Calculated properties

Calculations on MoTeSe in P63mc with r2SCAN+rVV10 yield a density of 7.29 g/cm³, an energy above competing phases of 24 meV/atom and a cohesive energy of 4.24 eV/atom.
Calculations on cubic ScLiTe2 in Fd-3m, cubic with r²SCAN yield a density of 4.88 g/cm³, an energy above competing phases of 17 meV/atom and a cohesive energy of 3.91 eV/atom.
Calculations on Co2FeSi in Fm-3m with r2SCAN+rVV10 yield a density of 7.70 g/cm³, an energy above competing phases of -42 meV/atom, a cohesive energy of 5.35 eV/atom and a states at Fermi level of 0.17 per eV per atom.
With r²SCAN, we obtain for monoclinic FeAs4 in C2/m, monoclinic a density of 6.52 g/cm³, an energy above competing phases of 12 meV/atom and a cohesive energy of 3.30 eV/atom.
Calculations on tetragonal NaCa5Cr4Si5O24As in I-4c2, tetragonal with r2SCAN+U yield a density of 3.93 g/cm³ and an energy above competing phases of 1 meV/atom.
Calculations on tetragonal Ni3IrCa2P4 in P-4m2, tetragonal with GGA-PBEsol yield a density of 6.591 g/cm³, a mean distance to the nearest neighbour of 2.415 Å, a lattice constant a of 3.937 Å, a lattice constant c of 9.303 Å and a mean distance from the Ir site to its 4 nearest neighbours of 2.362 Å.
With r²SCAN, we obtain for tetragonal Ga2Pt9Ni in P4/mmm, tetragonal a density of 18.3 g/cm³.
Calculations on BaSrCaSnO in Pmmm (3 + 3 superlattice) with r²SCAN yield a density of 4.782 g/cm³, a mean distance to the nearest neighbour of 2.760 Å, a lattice constant a of 5.165 Å, a lattice constant b of 5.301 Å, a lattice constant c of 15.21 Å and a mean distance from Sr to its 2 nearest neighbours of 2.632 Å.
With r²SCAN, we obtain for B13C2 in R-3m a density of 2.46 g/cm³, an energy above competing phases of -8 meV/atom, a cohesive energy of 6.45 eV/atom and a states at Fermi level of 0.22 per eV per atom. As measured, B6.5C (alloy, R-3m) has a density of 2.44 g/cm³ (X-ray).
Calculations on TiW2Mo3Co7 in R3m with r²SCAN yield a density of 11.12 g/cm³, a mean distance to the nearest neighbour of 2.477 Å, a lattice constant a of 4.734 Å, a lattice constant c of 25.75 Å and a mean distance from the Ti site to its 14 nearest neighbours of 2.789 Å.
With r²SCAN, we obtain for MoTc6C in R-3 a density of 10.76 g/cm³, an energy above competing phases of 90 meV/atom, a cohesive energy of 6.30 eV/atom and a states at Fermi level of 1.00 per eV per atom.
Calculations on tetragonal Ir5Mg2SiB2 in P4/mbm, tetragonal with r²SCAN yield a density of 13.95 g/cm³, an energy above competing phases of -87 meV/atom, a cohesive energy of 6.26 eV/atom and a states at Fermi level of 0.12 per eV per atom.